First-principles data

| Crystal | Symmetry | Method | Result |
|---|---|---|---|
| orthorhombic TaRhCu | #44 | r2SCAN | shear modulus 76.5 GPa; Young's modulus 206 GPa; Poisson ratio 0.35; density 13.4 g/cm³; hydrostatic bulk modulus 227 GPa; universal anisotropy index 2.2 |
| hexagonal ScZn3P3 | #194 | r2SCAN | shear modulus 50.0 GPa; Young's modulus 126 GPa; Poisson ratio 0.26; density 4.33 g/cm³; hydrostatic bulk modulus 85.7 GPa; universal anisotropy index 0.35 |
| rhombohedral CsCa(NO2)3 | #146 | r2SCAN | shear modulus 14 GPa; Young's modulus 36 GPa |
| LiScO2 | I41/amd | r2SCAN | shear modulus 87 GPa; Young's modulus 214 GPa |